Simulation summary

Q: What does DFT-r2SCAN give for tetragonal YbBi2Te4 (ytterbium bismuth telluride) (space group I4_1/amd)?
A: The ρ_calc is 7.50 g/cm^3, the cohesive energy of the solid is 2.86 eV/atom and the Fermi-level density of states is 0.62 per eV per atom.

Q: What does DFT-r2SCAN give for half-Heusler NiSiTi?
A: The average electron effective mass is 0.91 mₑ.

Q: What does DFT (LDA) give for a slab model of the (110) surface of ScAlN2 (scandium aluminum nitride) (approx. thickness: 8 Å, orientation: {100} (parent cubic basis))?
A: The VBM depth below vacuum is 3.8 eV.

Task: estimate the r2SCAN+rVV10 result for monoclinic Li7Pr2C (lithium praseodymium carbide) (space group C2/m).
Answer: ρ_calc 2.52 g/cm^3, energy above the lowest-energy combination of other phases 15 meV atom⁻¹ and Fermi-level density of states 0.54 per eV per atom